crystal & method & remark & result \\
\hline
BaₓCa₁₋ₓZrO₃ (x = 0.5)/SrHfO₃ interface grown on KTaO₃(001) & a dielectric-dependent hybrid + spin-orbit coupling & - & E_v(Ba₀.₅Ca₀.₅ZrO₃) - E_v(SrHfO₃) -0.030 eV; calculated band gap of Ba₀.₅Ca₀.₅ZrO₃ 5.471 eV; calculated band gap of SrHfO₃ 6.313 eV \\
Ge₁₋ₓSnₓ (x = 0.125)/Si₁₋ₓSnₓ (x = 0.03125) interface grown on Si₀.₈₇₅Sn₀.₁₂₅(110) & HSE06 + spin-orbit coupling & - & E_v(Ge₀.₈₇₅Sn₀.₁₂₅) - E_v(Si₀.₉₆₈₇₅Sn₀.₀₃₁₂₅) 0.960 eV; calculated band gap of Ge₀.₈₇₅Sn₀.₁₂₅ 0.150 eV; calculated band gap of Si₀.₉₆₈₇₅Sn₀.₀₃₁₂₅ 0.925 eV \\
ZnₓCd₁₋ₓSe (x = 0.6875)/GaAs₀.₀₆₂₅P₀.₆₂₅Sb₀.₃₁₂₅ interface grown on Ge(110) & HSE06 + spin-orbit coupling & - & E_v(Zn₀.₆₈₇₅Cd₀.₃₁₂₅Se) - E_v(GaAs₀.₀₆₂₅P₀.₆₂₅Sb₀.₃₁₂₅) -0.905 eV; calculated band gap of Zn₀.₆₈₇₅Cd₀.₃₁₂₅Se 1.893 eV; calculated band gap of GaAs₀.₀₆₂₅P₀.₆₂₅Sb₀.₃₁₂₅ 1.511 eV \\
AlAs₁₋ₓSbₓ (x = 0.3125)/AlP₁₋ₓSbₓ (x = 0.5) interface grown on AlAs₀.₆₈₇₅Sb₀.₃₁₂₅(001) & HSE06 + spin-orbit coupling & - & E_v(AlAs₀.₆₈₇₅Sb₀.₃₁₂₅) - E_v(AlP₀.₅Sb₀.₅) 0.017 eV; calculated band gap of AlAs₀.₆₈₇₅Sb₀.₃₁₂₅ 1.599 eV; calculated band gap of AlP₀.₅Sb₀.₅ 1.453 eV \\
β-(InₓGa₁₋ₓ)₂O₃ (x = 0.125)/β-Al₀.₇₅In₀.₅Ga₀.₇₅O₃ interface grown on β-Al₀.₇₅In₀.₅Ga₀.₇₅O₃(001) & a dielectric-dependent hybrid + spin-orbit coupling & this method failed a lab check: barrier for holes & E_v(β-In₀.₂₅Ga₁.₇₅O₃) - E_v(β-Al₀.₇₅In₀.₅Ga₀.₇₅O₃) -0.060 eV \\
KNbO₃/KₓNa₁₋ₓNbO₃ (x = 0.5) interface grown on KNbO₃(001) & a dielectric-dependent hybrid + spin-orbit coupling & - & E_v(KNbO₃) - E_v(K₀.₅Na₀.₅NbO₃) -0.032 eV; calculated band gap of KNbO₃ 2.889 eV; calculated band gap of K₀.₅Na₀.₅NbO₃ 2.953 eV \\
β-(AlₓGa₁₋ₓ)₂O₃ (x = 0.375)/β-Al₀.₂₅In₀.₂₅Ga₁.₅O₃ interface grown on β-Al₀.₇₅Ga₁.₂₅O₃(010) & a dielectric-dependent hybrid + spin-orbit coupling & this method failed a lab check: barrier for holes & E_v(β-Al₀.₇₅Ga₁.₂₅O₃) - E_v(β-Al₀.₂₅In₀.₂₅Ga₁.₅O₃) -0.040 eV \\
GaAs/InₓAl₁₋ₓP (x = 0.4375) interface grown on GaAs(001) & HSE06 + spin-orbit coupling & - & E_v(GaAs) - E_v(In₀.₄₃₇₅Al₀.₅₆₂₅P) 0.803 eV; calculated band gap of GaAs 1.30 eV; calculated band gap of In₀.₄₃₇₅Al₀.₅₆₂₅P 2.18 eV \\
Y₀.₅Bi₀.₅Sc₀.₅In₀.₅O₃/AgTaO₃ interface grown on AgTaO₃(001) & a dielectric-dependent hybrid + spin-orbit coupling & - & E_v(Y₀.₅Bi₀.₅Sc₀.₅In₀.₅O₃) - E_v(AgTaO₃) 0.359 eV; calculated band gap of Y₀.₅Bi₀.₅Sc₀.₅In₀.₅O₃ 4.333 eV; calculated band gap of AgTaO₃ 3.324 eV \\
KNbO₃/KTaₓSb₁₋ₓO₃ (x = 0.5) interface grown on SrTiO₃(001) & a dielectric-dependent hybrid + spin-orbit coupling & - & E_v(KNbO₃) - E_v(KTa₀.₅Sb₀.₅O₃) 0.560 eV; calculated band gap of KNbO₃ 2.983 eV; calculated band gap of KTa₀.₅Sb₀.₅O₃ 5.484 eV \\
CaZrO₃/KTaₓNb₁₋ₓO₃ (x = 0.75) interface grown on CaZrO₃(001) & a dielectric-dependent hybrid + spin-orbit coupling & - & E_v(CaZrO₃) - E_v(KTa₀.₇₅Nb₀.₂₅O₃) -0.413 eV; calculated band gap of CaZrO₃ 6.155 eV; calculated band gap of KTa₀.₇₅Nb₀.₂₅O₃ 3.409 eV \\
AlP₁₋ₓSbₓ (x = 0.3125)/InₓAl₁₋ₓP (x = 0.4375) interface grown on GaAs(001) & HSE06 + spin-orbit coupling & - & E_v(AlP₀.₆₈₇₅Sb₀.₃₁₂₅) - E_v(In₀.₄₃₇₅Al₀.₅₆₂₅P) 0.674 eV; calculated band gap of AlP₀.₆₈₇₅Sb₀.₃₁₂₅ 1.424 eV; calculated band gap of In₀.₄₃₇₅Al₀.₅₆₂₅P 2.177 eV \\
KNbₓSb₁₋ₓO₃ (x = 0.75)/KTaO₃ interface grown on SrTiO₃(001) & a dielectric-dependent hybrid + spin-orbit coupling & - & E_v(KNb₀.₇₅Sb₀.₂₅O₃) - E_v(KTaO₃) -0.079 eV; calculated band gap of KNb₀.₇₅Sb₀.₂₅O₃ 3.339 eV; calculated band gap of KTaO₃ 3.854 eV \\
BaZrO₃/BaₓSr₁₋ₓZrO₃ (x = 0.5) interface grown on LaLuO₃(001) & a dielectric-dependent hybrid + spin-orbit coupling & - & E_v(BaZrO₃) - E_v(Ba₀.₅Sr₀.₅ZrO₃) 0.0704 eV; calculated band gap of BaZrO₃ 5.21 eV; calculated band gap of Ba₀.₅Sr₀.₅ZrO₃ 5.49 eV \\
GaP₁₋ₓSbₓ (x = 0.6875)/Ge interface grown on In₀.₂₅Ga₀.₇₅As(110) & HSE06 + spin-orbit coupling & - & E_v(GaP₀.₃₁₂₅Sb₀.₆₈₇₅) - E_v(Ge) -0.0486 eV; calculated band gap of GaP₀.₃₁₂₅Sb₀.₆₈₇₅ 0.737 eV; calculated band gap of Ge 0.340 eV \\
La0.5Y0.5LuO3/BaHf0.5Ti0.5O3 on BaHf0.5Ti0.5O3(001) & a dielectric-dependent hybrid + spin-orbit coupling & - & E_v(La₀.₅Y₀.₅LuO₃) - E_v(BaHf₀.₅Ti₀.₅O₃) 0.598 eV; calculated band gap of La₀.₅Y₀.₅LuO₃ 6.430 eV; calculated band gap of BaHf₀.₅Ti₀.₅O₃ 4.217 eV \\
β-Al0.75Ga1.25O3/β-Al1.5Ga0.5O3 on β-Al1.5Ga0.5O3(−201) & a dielectric-dependent hybrid + spin-orbit coupling & this method failed a lab check: barrier for holes & E_v(β-Al₀.₇₅Ga₁.₂₅O₃) - E_v(β-Al₁.₅Ga₀.₅O₃) 0.248 eV \\
β-Al0.75In0.5Ga0.75O3/β-AlGaO3 on β-Ga2O3(−201) & a dielectric-dependent hybrid + spin-orbit coupling & this method failed a lab check: barrier for holes & E_v(β-Al₀.₇₅In₀.₅Ga₀.₇₅O₃) - E_v(β-AlGaO₃) 0.474 eV \\
NaNbO₃/KₓNa₁₋ₓTaO₃ (x = 0.5) interface grown on NdGaO₃(001) & a dielectric-dependent hybrid + spin-orbit coupling & - & E_v(NaNbO₃) - E_v(K₀.₅Na₀.₅TaO₃) 0.0789 eV; calculated band gap of NaNbO₃ 3.54 eV; calculated band gap of K₀.₅Na₀.₅TaO₃ 4.08 eV \\
β-(AlₓIn₁₋ₓ)₂O₃ (x = 0.75)/β-(AlₓGa₁₋ₓ)₂O₃ (x = 0.25) interface grown on β-Ga₂O₃(001) & a dielectric-dependent hybrid + spin-orbit coupling & this method failed a lab check: barrier for holes & E_v(β-Al₁.₅In₀.₅O₃) - E_v(β-Al₀.₅Ga₁.₅O₃) -0.323 eV \\
PbSnO₃/KₓNa₁₋ₓTaO₃ (x = 0.5) interface grown on PbSn₀.₂₅Ti₀.₇₅O₃(001) & a dielectric-dependent hybrid + spin-orbit coupling & - & E_v(PbSnO₃) - E_v(K₀.₅Na₀.₅TaO₃) 0.606 eV; calculated band gap of PbSnO₃ 3.204 eV; calculated band gap of K₀.₅Na₀.₅TaO₃ 3.901 eV \\
InₓAl₁₋ₓAs (x = 0.1875)/Si₁₋ₓGeₓ (x = 0.90625) interface grown on Ge(110) & HSE06 + spin-orbit coupling & - & E_v(In₀.₁₈₇₅Al₀.₈₁₂₅As) - E_v(Si₀.₀₉₃₇₅Ge₀.₉₀₆₂₅) -0.935 eV; calculated band gap of In₀.₁₈₇₅Al₀.₈₁₂₅As 1.777 eV; calculated band gap of Si₀.₀₉₃₇₅Ge₀.₉₀₆₂₅ 0.749 eV \\
BaₓPb₁₋ₓZrO₃ (x = 0.5)/Ba₀.₅Pb₀.₅Hf₀.₇₅Ge₀.₂₅O₃ interface grown on Ba₀.₅Pb₀.₅Hf₀.₇₅Ge₀.₂₅O₃(001) & a dielectric-dependent hybrid + spin-orbit coupling & - & E_v(Ba₀.₅Pb₀.₅ZrO₃) - E_v(Ba₀.₅Pb₀.₅Hf₀.₇₅Ge₀.₂₅O₃) 0.283 eV; calculated band gap of Ba₀.₅Pb₀.₅ZrO₃ 4.165 eV; calculated band gap of Ba₀.₅Pb₀.₅Hf₀.₇₅Ge₀.₂₅O₃ 4.385 eV \\
NaTa0.75Nb0.25O3/Ba0.5Pb0.5TiO3 on Ba0.5Pb0.5TiO3(001) & a dielectric-dependent hybrid + spin-orbit coupling & - & E_v(NaTa₀.₇₅Nb₀.₂₅O₃) - E_v(Ba₀.₅Pb₀.₅TiO₃) -0.959 eV; calculated band gap of NaTa₀.₇₅Nb₀.₂₅O₃ 3.760 eV; calculated band gap of Ba₀.₅Pb₀.₅TiO₃ 2.553 eV \\